Task: estimate the DFT-HSE06 result for Ag2Ni3Sn2 in R-3m.
Answer: unit cell volume (hexagonal axes, Z = 3) 331.1 Å³

Task: estimate the DFT-PBEsol result for Sn2CGe in R3m.
Answer: unit cell volume (hexagonal axes, 12 atoms) 261.3 Å³

Task: estimate the DFT-r2SCAN result for MgAg2Zn in Fm-3m.
Answer: unit cell volume 264.8 Å³ and number of atoms in the cell 16

Task: estimate the DFT-r2SCAN result for TaV3Co4Ge4 in Pm.
Answer: unit cell volume (Z = 1) 154.7 Å³

Q: What does DFT-r2SCAN give for CeFeSi in P4/nmm?
A: The unit cell volume is 113.1 Å³ and the number of atoms in the cell is 6.

Task: estimate the MACE-MPA-0 (machine-learned potential) result for TiVGe4 in F222.
Answer: unit cell volume (24 atoms) 370.7 Å³

Task: estimate the SevenNet-0 (machine-learned potential) result for Ge2Sn2TeSSe2 in Cm (remark: doubtful: it relaxed to a cell whose proportions differ from the given one's by over 8%).
Answer: unit cell volume 444.7 Å³ and number of formula units Z 2

Q: What does DFT-PBE give for Ga3AlP4 in Amm2?
A: The unit cell volume (16 atoms) is 334.0 Å³.

Task: estimate the DFT-PBEsol result for Si2Ge3 in R3m.
Answer: unit cell volume (hexagonal axes) 646.3 Å³, number of formula units Z 6 and volume per atom 21.54 Å³

Q: What does DFT-HSE06 give for Tl2Cu2ZrTe4 in C222?
A: The unit cell volume (Z = 2) is 550.6 Å³ and the volume per atom is 30.59 Å³.

Q: What does DFT-PBEsol give for GaHf5N8 in F-43m?
A: The unit cell volume is 712.3 Å³ and the number of formula units Z is 4.

Task: estimate the TM result for Cd4Se3Te in Pm.
Answer: unit cell volume 239.2 Å³, number of atoms in the cell 8 and volume per atom 29.90 Å³

Task: estimate the DFT-r2SCAN result for Al5O6(BO3) in Cmc21.
Answer: unit cell volume 655.2 Å³ and number of formula units Z 4

Q: What does DFT-PBE give for EuBi2O4Cl in P4/mmm?
A: The unit cell volume (Z = 1) is 141.4 Å³.

Task: estimate the DFT-PBE result for phenacite-type Ge3N4.
Answer: unit cell volume (Z = 2) 178.2 Å³

Task: estimate the DFT-PBEsol result for TlRbSn2I6 in P4/mmm.
Answer: unit cell volume (10 atoms) 456.7 Å³ and volume per atom 45.67 Å³

Q: What does DFT-r2SCAN give for LiCrS2 in P-3m1?
A: The unit cell volume is 62.80 Å³, the number of atoms in the cell is 4 and the volume per atom is 15.70 Å³.

Task: estimate the DFT-r2SCAN result for Mg6IrPd2 in P-3m1.
Answer: unit cell volume (9 atoms) 154.3 Å³

Task: estimate the r²SCAN+rVV10 result for KIO4 in I41/a.
Answer: unit cell volume (24 atoms) 397.4 Å³ and volume per atom 16.56 Å³

Q: What does DFT-PBE give for HfNb3Al2C2 in P3m1?
A: The unit cell volume is 120.7 Å³ and the number of formula units Z is 1.

Q: What does PET-OMAD-S (machine-learned potential) give for NbVC2 in R3m?
A: The unit cell volume (hexagonal axes) is 149.9 Å³ and the number of atoms in the cell is 12.

Q: What does PET-OMat-S (machine-learned potential) give for In2Ag3Sn2 in C2/m?
A: The unit cell volume is 323.2 Å³, the number of atoms in the cell is 14 and the volume per atom is 23.09 Å³.

Task: estimate the DFT-PBE result for rock-salt BaTe.
Answer: unit cell volume 352.5 Å³, number of atoms in the cell 8 and volume per atom 44.06 Å³

Task: estimate the rigid-ion Morse (force field) result for MgZnAl4O8 in F-43m.
Answer: unit cell volume 524.0 Å³, number of formula units Z 4 and volume per atom 9.357 Å³